Calculated properties

According to Boltzmann equation in r2SCAN+U, Ni34Mn3O40 [I4/mmm] has a mean width of the phonons, as a share of their frequency, at 300 K by the Boltzmann equation in r2SCAN+U of 1.46 %.